DFT results

ZrSr<sub>4</sub>Ba<sub>2</sub>O<sub>8</sub> (space group I4/mmm, #139); r2SCAN; unit cell volume 560.2 Å³; number of atoms in the cell 30
Ba2LaTi2O7 (space group I4/mmm); r2SCAN; unit cell volume (Z = 2) 334.6 Å³; volume per atom 13.94 Å³
LiCs<sub>2</sub>SbCl<sub>6</sub> (space group I4/mmm, #139); PBE+D3; unit cell volume (20 atoms) 606.3 Å³; volume per atom 30.31 Å³
Ga<sub>4</sub>InP<sub>5</sub> (space group I-4m2, #119); PET-OMAD-S+D3(BJ) (machine-learned potential); unit cell volume 410.4 Å³; number of formula units Z 2; volume per atom 20.52 Å³
TiBaSe<sub>2</sub>H<sub>2</sub> (space group Pmm2, #25); PET-OMat-S (machine-learned potential); unit cell volume (6 atoms) 104.1 Å³; volume per atom 17.35 Å³
YKS<sub>2</sub> (space group R-3m, #166); PW91; unit cell volume (hexagonal axes, 12 atoms) 313.4 Å³
K<sub>2</sub>NbO<sub>4</sub>H (space group Pm, #6); r2SCAN; unit cell volume 215.4 Å³; number of atoms in the cell 16
InNi<sub>6</sub>Te<sub>2</sub> (space group I4mm, #107); r2SCAN; unit cell volume 272.3 Å³; number of atoms in the cell 18
Ba2NH (space group R-3m); r2SCAN+rVV10; unit cell volume (hexagonal axes, Z = 3) 282.4 Å³
insizwaite (platinum dibismuthide); r2SCAN; unit cell volume 310.2 Å³; number of atoms in the cell 12
Pb<sub>2</sub>SrCs<sub>2</sub>Se<sub>4</sub> (space group C2/m, #12); HSE06; unit cell volume (Z = 2) 675.7 Å³; volume per atom 37.54 Å³
Sn<sub>2</sub>ZrHfO<sub>8</sub> (space group C2, #5); SevenNet-l3i5 (machine-learned potential); unit cell volume 283.9 Å³; number of formula units Z 2
CoCr<sub>3</sub> (space group Pm-3n, #223); LDA (remark: doubtful); unit cell volume (Z = 2) 84.68 Å³
CuMgGe (space group P4/nmm, #129); r2SCAN; unit cell volume (Z = 2) 97.86 Å³; volume per atom 16.31 Å³
Sr2TaNb4O9 (space group P4/mmm); r2SCAN+rVV10; unit cell volume 205.8 Å³; number of atoms in the cell 16
BaAg2Te2 (space group Pnma); HSE06+D3; unit cell volume 566.2 Å³; number of atoms in the cell 20; volume per atom 28.31 Å³
TiLa<sub>2</sub>CaO<sub>6</sub> (space group R-3, #148); SevenNet-0 (machine-learned potential); unit cell volume (hexagonal axes) 419.3 Å³; number of atoms in the cell 30; volume per atom 13.98 Å³
YLuZnIn (space group I-4m2); r2SCAN; unit cell volume (Z = 2) 189.9 Å³
MnP-type palladium monogermanide (space group Pnma, #62); PBEsol; unit cell volume (Z = 4) 126.6 Å³; volume per atom 15.82 Å³
B33 NiHf; r2SCAN; unit cell volume 127.8 Å³; number of formula units Z 4; volume per atom 15.98 Å³
hcp gold; EAM (force field); unit cell volume 34.06 Å³; number of atoms in the cell 2; volume per atom 17.03 Å³
InGaAlP3 (space group P3m1); PET-OMat-S (machine-learned potential); unit cell volume (Z = 1) 135.9 Å³
CuRbSeTe<sub>2</sub> (space group C2/c, #15); r2SCAN; unit cell volume (Z = 4) 606.2 Å³
Ni<sub>7</sub>Yb<sub>3</sub>B<sub>2</sub> (space group P6<sub>3</sub>/mmc, #194); r2SCAN; unit cell volume 308.4 Å³; number of atoms in the cell 24; volume per atom 12.85 Å³